Computed values

Q: What does PBEsol give for ZrMo2N3 in R32, No. 155?
A: The cell volume (hexagonal axes) is 373.5 Å³ and the number of atoms in the cell is 36.

Task: estimate the r2SCAN result for TbY2Ni in Pnma, No. 62.
Answer: volume of the conventional unit cell (16 atoms) 424.3 Å³

Q: What does vdW-DF3-opt2 give for TaZn3 in Pm-3m, No. 221?
A: The conventional cell volume (Z = 1) is 58.46 Å³ and the volume per atom is 14.62 Å³.

Task: estimate the r2SCAN result for ScIn2Ga2N5 in Imm2, No. 44.
Answer: unit cell volume 271.7 Å³ and number of formula units Z 2

Task: estimate the PBE0 result for BaSr7Ac8Ga8Ti8O48 in F-43m.
Answer: conventional cell volume 3856 Å³, number of formula units Z 4 and volume per atom 12.05 Å³

Task: estimate the LDA result for face-centered cubic Ru.
Answer: cell volume V (4 atoms) 53.13 Å³

Q: What does r2SCAN give for Sc4Zn3Al in R-3m, No. 166?
A: The volume of the unit cell (hexagonal axes) is 448.7 Å³ and the number of formula units Z is 3.

Task: estimate the r2SCAN+rVV10 result for RbZn2Bi2 in P4/nmm, No. 129.
Answer: conventional cell volume 281.9 Å³ and number of formula units Z 2

Task: estimate the PET-OMat-S+D3(BJ) (machine-learned potential) result for Sn3S2Se4 in Cm, No. 8.
Answer: conventional cell volume (18 atoms) 445.9 Å³ and volume per atom 24.77 Å³

Task: estimate the r2SCANh result for CsNaMoO4 in Cc, No. 9.
Answer: unit cell volume 629.4 Å³, number of formula units Z 4 and volume per atom 22.48 Å³

Q: What does r2SCAN+SOC give for V3Rh5 in Amm2, No. 38?
A: The unit cell volume (16 atoms) is 214.7 Å³.

Task: estimate the PBEsol+U result for CaWO4 in R-3m, No. 166.
Answer: unit cell volume (hexagonal axes) 199.3 Å³ and number of atoms in the cell 18